Computed values

| formula | symmetry | case | functional | remark | result |
|---|---|---|---|---|---|
| tetragonal BaWO4 | - | P = 4.5 GPa | optPBE-vdW | - | volume per atom 16.2 Å^3/atom |
| C6H7N3O | No. 15 | - | r2SCAN+rVV10 | - | E_above_hull 268 meV/atom; cohesive energy 4.78 eV per atom; mass per unit volume 1.54 g cm⁻³ |
| Ba2YTaO6 | Fm-3m | holes | r2SCAN + SOC | - | (S²σ/τ)_max at T = 300 K 35 ×10¹⁰ W/(m K² s); (S²σ/τ)_max at T = 600 K 61 ×10¹⁰ W/(m K² s); (S²σ/τ)_max at T = 900 K 74 ×10¹⁰ W/(m K² s) |
| RbCO2N4 | No. 15 | - | HSE06 | - | calculated band gap 2.38 eV |
| Zr2CuGe | No. 123 | - | r2SCAN | - | ΔHf -0.42 eV per atom |
| CuCoPtS4 | No. 74 | T = 600 K | r2SCAN | - | cubic-to-harmonic force ratio in percent at classical thermal displacements 20; percent of heat-carrying phonon scattering due to four-phonon processes 11; off-diagonal contribution to lattice thermal conductivity in percent 2 |
| YSc2Ni4Ge4 | No. 71 | - | r2SCAN | - | single-crystal elastic constant C44 79.7 GPa; single-crystal elastic constant C55 80.9 GPa; single-crystal elastic constant C66 92.8 GPa |
| NaYbO2 | No. 166 | - | r2SCAN+rVV10 | doubtful | harmonic mean of the directional hole effective masses 0.971 m0 |
| Cd5Pb2S6Se | No. 160 | - | PBEsol | - | harmonic mean of the directional hole effective masses 1.252 m0 |
| cubic LaSe(100) on orthorhombic BeSiN2(010) | - | - | r2SCAN+rVV10 with HSE06 band edges | this method failed a lab check: a barrier's change between two metals on one substrate | Schottky barrier height for electrons 3.23 eV; Schottky barrier height for holes 3.27 eV |
| BaTi5O11 | No. 14 | - | LDA | - | unit-cell parameter a 7.438 Å; b-axis lattice constant 13.880 Å; c lattice constant 9.786 Å; unit cell parameter beta 130.24 degrees |
| CrFeCoGa | F-43m | on the lattice of CrFeCoSi | r2SCAN | doubtful: the cells may be in different spin or electronic states, so their differences needn't come from the stated change | lowest Γ-point phonon frequency excluding acoustic modes (imaginary reported as negative) 241.2 cm^-1 |
| Mg3Ta6O11 | No. 164 | T = 600 K | r2SCAN | - | cutoff frequency for 50% of the phonon heat transport in 100 nm grains 74 cm^-1; cutoff frequency for 90% of the phonon heat transport in 100 nm grains 217 cm^-1 |
| Sr2CaGeO | No. 123 | - | r2SCAN | - | NN Ca–O separation 2.39 Å; NN Sr–O separation 2.51 Å; NN Sr–Ge separation 3.47 Å |
| SrWO4 | No. 36 | - | a learned potential, on slabs that it relaxed and DFT didn't | - | mean surface energy γ of the equilibrium morphology (slabs relaxed by ML force field, not by DFT) 0.73 J/m²; relative area of the predominant {hkl} family on the equilibrium crystal shape (ECS), from MLIP-optimized slabs without DFT reoptimization 52 %; flatness of the equilibrium crystal shape from slabs relaxed with a machine-learning potential rather than DFT 1.47; elongation of the Wulff polyhedron based on surface slabs relaxed by a machine-learned force field instead of DFT 1.69; ECS sphericity from MLFF-relaxed slabs without DFT relaxation 0.83 |
| La3GaGe3 | No. 44 | - | r2SCAN | - | mass per unit volume 6.54 g cm⁻³; formation energy ΔEcp relative to the most competing phases 30 meV/atom; cohesive energy 4.63 eV per atom; total DOS at the Fermi energy 0.49 per eV per atom |
| Hf3TaNb3C7 | No. 8 | neutral missing Hf atom (VHf) (site 3 of 3), 42-atom cell, μi = μi(pure element) | HSE06 | doubtful: it includes the strain energy of another functional's geometry | energy of formation 6.99 eV |
| Ag3Sb11 | No. 8 | - | PBEsol | - | lowest Γ-point phonon frequency excluding acoustic modes (imaginary reported as negative) 15.93 cm^-1 |
| Ta5Mn4Fe | P4/mmm | - | PBEsol+DMFT | - | long-time d-shell moment in the paramagnet (maximum over sites) 0.656 μ_B; maximum equal-time d-shell moment 1.796 μ_B; QP mass enhancement 1.565 |
| ordered Hf0.5Ti0.5TaPtS6 | No. 1 | - | r2SCAN+D3(BJ) | - | average distance between Ti and its 6 nearest neighbours 2.459 Å |
| Co4SnSe8 | No. 216 | - | r2SCAN | - | Vzz at the Co nucleus -1.02 ×10²¹ V/m²; Co quadrupolar asymmetry parameter ηQ 0.00; magnitude of e²qQ/h at the Co site 10.4 MHz; highest Co NQR frequency 2.23 MHz; Vzz at the Sn nucleus 0.00 ×10²¹ V/m² |
| spinel MgSc2Se4 | - | Li substituting for Mg (LiMg), growth conditions giving the lowest defect formation energy | r2SCAN with HSE06 band edges | - | defect formation energy at the valence band maximum (q = +1) 1.11 eV; defect formation energy at the valence band maximum (q = 0) 1.01 eV; defect formation energy at the valence band maximum (q = -1) 1.07 eV |
| La2Rh2Al3 | C2/m | - | r2SCAN | - | ΔHf -0.83 eV per atom |
| Cs2CeNp3O12 | R-3m | - | r2SCAN+U | - | E_above_hull 10 meV/atom; mass per unit volume 6.29 g cm⁻³ |